First-principles data

Crystal & Space group & Case & Functional & Result \\
\hline
Na2BaSnCl6 & R3 & - & r²SCAN & mean electron mass 1.18 m_e \\
La4As3S & Cmmm, no. 65 & - & r2SCAN+rVV10 & energy of formation -2.0 eV/atom \\
AlZnAsS & R3m, no. 160 & sulfur on the arsenic site (S_As) & HSE & transition level above valence band (+1/0) 2.24 eV; transition level below conduction band (+1/0) 0.03 eV \\
Ga2CaBa2 & R-3m, no. 166 & - & r²SCAN & plasma frequency 2.25 eV; rms Fermi velocity 3.86 ×10⁵ m/s; resistivity times mean free path 38.9 ×10⁻¹⁶ Ω m²; lowest plasma frequency 1.93 eV; highest plasma frequency 2.78 eV; resistivity times mean free path along best axis 26.7 ×10⁻¹⁶ Ω m² \\
ZnAuNi & Cm, no. 8 & - & r²SCAN & colour CIELAB (L*) 79; colour CIELAB (a*) 3; colour CIELAB (b*) 0.00; colour CIELAB (C*) 3 \\
Co2Lu2LaB2O3 & I4/mmm, no. 139 & lattice parameters set to LaY2Co2B2O3 values & SOGGA & density of states within about 0.2 eV of the Fermi level 0.289 states/eV per atom \\
Ga2InAsSb2 & P3m1, no. 156 & -4.5% equibiaxial strain in (10-10), other strain components zero & rSCAN & computed band gap 0.0 eV \\
Pd4Mo & I4/m, no. 87 & - & r²SCAN & lowest optical phonon at the zone centre (negative if imaginary) 142.9 cm⁻¹ \\
V7In & I4/mmm & face: (0 0 1) & GGA-PBEsol & share of the equilibrium shape on {001} 18.9 % \\
titanium(III) oxychloride & Pmmn, no. 59 & - & r2SCAN+U+rVV10 & net moment 0.0 μB/atom \\
InRu2Sc3 & P4/mmm, no. 123 & - & r²SCAN & energy of formation -0.6 eV/atom \\
VB3 & R-3m, no. 166 & - & r²SCAN & field gradient Vzz (V) -2.05 ×10²¹ V/m²; field gradient's asymmetry (V) 0.00; quadrupole coupling size (V) 2.57 MHz; highest NQR line (V) 0.551 MHz \\